1. VPt₆Sb (space group P4/mmm): r2SCAN C11 289 GPa, C12 181 GPa, C13 186 GPa, C33 282 GPa, C44 55.8 GPa, C66 84.7 GPa
2. Zr₂Ni₃Ga₅ (space group Cmc2₁): r2SCAN mean atomic volume 15 A^3/atom
3. CaHPO₃·H₂O (space group P2₁/c): r2SCAN+rVV10 effective mass of electrons in the layer plane 1.5 m0, electron DOS effective mass 2.3 m0, CB effective density of states at 300 K 8.7e+19 cm^-3, CB1–CB2 separation 0.18 eV, hole effective mass mh* 9.8 m0, in-plane hole effective mass m*h,∥ 7.5 m0
4. La3Mg3TlIn2 (space group P-62m): r2SCAN density of states at the Fermi energy 0.13 per eV per atom
5. LaAmI₄ (space group C2/c): r2SCAN+rVV10 effective electron mass at 20° to the [101] direction 0.89 m0, effective electron mass m*e (∥ [10−1]) 2.1 m0, conduction-band effective mass along b 4.7 m0
6. La₁₂Ni₆Te (space group Im-3): r2SCAN average Bader volume of La 29.2 Å³, average Bader volume of Ni 23.3 Å³, average Bader volume of Te 47.1 Å³
7. Zr₇As₄ (space group C2/m): PBEsol temperature coefficient of resistance (TCR) at 300 K 0.36 % per K, electrical resistivity at 77 K 18 micro-ohm cm, lowest 8 nm nanowire resistivity among the three axes at 300 K 92 micro-ohm cm, current-weighted carrier mean free path ℓ (300 K) 2.6 nm, τ_Drude (300 K) 9.8 fs, κe (Wiedemann–Franz, 300 K) 6.3 W m-1 K-1
8. RbInS2 (space group C2/c), (110) surface, ending in 2 S over In: r2SCAN+rVV10 outward displacement of the outermost S atoms relative to the slab centre 0.03 angstrom
9. GeBr₂F₁₀ (space group P2₁/c): r2SCAN and r2SCAN+rVV10 highest LO frequency of the IR-active modes 731 cm⁻¹
10. TiVPtZn (space group F-43m): r2SCAN Drude plasma frequency 0.37 eV, RMS Fermi velocity 1.96 ×10⁵ m/s, ρλ 785 ×10⁻¹⁶ Ω m², degree of transport spin polarisation 100 %
11. Nb₃CuN (space group Pm-3m), at the lattice parameters of Nb₃AuN: r2SCAN average DOS within approximately ±0.2 eV of the Fermi level 0.879 states/eV per atom, unscreened plasma energy averaged over polarisation directions 4.029 eV, ρ × λ (directional average) 9.588 10⁻¹⁶ Ω m²
12. FrLiS (space group Cmcm): r2SCAN electron effective mass m* 0.32 m0
13. CoScZrO₅ (space group Pbca): r2SCAN+U theoretical density 5.40 g/cm3, E_hull (compound itself excluded from the hull) 39 meV/atom
14. TaW₆Al (space group R-3m): PET-OMat-S (machine-learned potential) formation energy per atom 0.0 eV/atom
15. ZnSb₂ (space group P2₁/c): r2SCAN+rVV10 mh* along c 0.10 m0, mh* (⊥ bc plane) 0.48 m0, b-axis hole mass mh,b 3.5 m0
16. AlMo5O9 (space group P-3): r2SCAN+U theoretical density 6.32 g/cm3, E_hull (compound itself excluded from the hull) 29 meV/atom
17. Ca₃AlTi₂Si₃O₁₄F(10-4) (space group P-1): r2SCAN valence band maximum below the vacuum level 6.8 eV
18. NpCoGe (space group P-1): r2SCAN 4s orbital population per Ge atom (occupied states) 1.3, barycentre of the filled part of the Ge 4s band referenced to the Fermi energy -8.96 eV, 4p orbital population per Ge atom (occupied states) 2.9, barycentre of the filled part of the Ge 4p band referenced to the Fermi energy -2.90 eV
19. ordered Hf₀.₅Zr₀.₅S₂ (space group P-3m1): r2SCAN+D3(BJ) formation energy per atom -1.9 eV/atom
20. KNa₂As (space group Fm-3m): LDA directionally averaged hole effective mass (harmonic mean) 0.204 m0, Voigt–Reuss–Hill shear modulus 16.84 GPa, E_VRH 41.65 GPa, single-crystal elastic constant C11 43.45 GPa, single-crystal elastic constant C12 17.86 GPa
21. PdPt₁₄Cu (space group Amm2): r2SCAN ρ × λ (worst axis) 11.2 ×10⁻¹⁶ Ω m²
22. Hf on a Ga₂AsSb (110) substrate: r2SCAN interface energy per unit area -0.63 J/m2
23. YRu₂ (space group Fd-3m): r2SCAN yttrium 4d density of states at the Fermi energy per eV per yttrium atom 0.23, ruthenium 4d density of states at the Fermi energy per eV per ruthenium atom 1.11
24. Sb(0001) on ThO2(110) (fluorite structure): r2SCAN+rVV10 (remark: this method failed a lab check: a work of adhesion's change between two substrates) interfacial cleavage energy 0.41 J/m2, adhesion energy Wad (capped at twice the metal's surface energy) 0.41 J/m2, Young–Dupré contact angle 69 °